When Ce$_{\mathrm{Lu}}$ in Lu$_2$O$_3$ (lutetium oxide) (Ia$\bar{3}$) (8a site at (0, 0, 0)) is calculated with HSE06, the PL band width W(300 K) for hole capture by the 0 state is 0.71 eV.
We ran r2SCAN+rVV10 with HSE06 band edges on V$_{\mathrm{Si}}$ in chalcopyrite ZnSiSb$_2$ (remark: further charges may be stable) and found that its full width at half maximum of the emission band at 300 K for electron capture at charge -2 is 0.20 eV.
When Cl$_{\mathrm{O}}$ in lithiowodginite (LiTa$_3$O$_8$) (8f site, fractional coordinates 0.15, 0.05, 0.06) is calculated with r2SCAN with HSE06 band edges, the PL band width W(300 K) for hole capture by the 0 state is 0.59 eV.
We ran r2SCAN with HSE06 band edges on Mg$_{\mathrm{Y}}$ in double perovskite Ba$_2$YSbO$_6$ (Fm$\bar{3}$m) and found that its full width at half maximum of the emission band at 300 K for electron capture at charge 0 is 0.62 eV.
When Zn$_{\mathrm{i}}$ in MgZn$_2$Se$_3$ (Cc) is calculated with r2SCAN with HSE06 band edges (remark: further charges may be stable), the PL band width W(300 K) for hole capture by the 0 state is 0.35 eV.
When Fe$_{\mathrm{i}}$ in sphalerite zinc telluride is calculated with r2SCAN+rVV10 with HSE06 band edges, the PL band width W(300 K) for hole capture by the 0 state is 0.25 eV.
When Al$_{\mathrm{Ca}}$ in alpha-calcium pentafluoroaluminate is calculated with r2SCAN with HSE06 band edges (remark: further charges may be stable), the PL band width W(300 K) for hole capture by the -1 state is 0.91 eV.
When Ta$_{\mathrm{Hf}}$ in polar orthorhombic hafnium oxide (Pca2$_1$) is calculated with HSE06 (remark: further charges may be stable), the PL band width W(300 K) for hole capture by the 0 state is 0.67 eV.
When N$_{\mathrm{Se}}$ in GaPSeS$_3$ (P1) is calculated with r2SCAN with HSE06 band edges (remark: further charges may be stable), the full width at half maximum of the emission band at 300 K for electron capture at charge 0 is 0.49 eV.
When Sr vacancy in SrIn2Se4 (Fddd) (site 8b at 0.12 0.12 0.62) is calculated with r2SCAN+rVV10 with HSE06 band edges, the full width at half maximum of the emission band at 300 K for electron capture at charge -1 is 0.37 eV.
We ran r2SCAN+rVV10 with HSE06 band edges on Cr$_{\mathrm{Mg}}$ in MgCd$_4$Te$_5$ (R3m) and found that its PL band width W(300 K) for hole capture by the -1 state is 0.21 eV.
When C on N's site in Ba2Si5N8 (Pmn21) (site 2a at 0 0.58 0.1) is calculated with r2SCAN with HSE06 band edges (remark: further charges may be stable), the full width at half maximum of the emission band at 300 K for electron capture at charge 0 is 0.65 eV.